DFT results

- Cu2GeTe2Se [Cc]: DFT-r2SCAN bulk elastic modulus 58 GPa
- Sc3Se2S [Immm]: DFT-r2SCAN bulk elastic modulus 90 GPa
- Mn4YCaGe4 [P4/mmm]: DFT-r2SCAN bulk elastic modulus 74 GPa
- Mn12Zn4CN3 [P4/mmm]: DFT-r2SCAN bulk elastic modulus 126 GPa
- CeOs2Si2 [I4/mmm]: DFT-r2SCAN bulk elastic modulus 154 GPa
- GaMgSr3 [Cmcm]: DFT-r2SCAN bulk elastic modulus 21 GPa
- Ca3SbN [Pm-3m]: r2SCAN+rVV10 bulk elastic modulus 64 GPa
- AlZnAu6Ba2 [R-3m]: DFT-r2SCAN bulk elastic modulus 69 GPa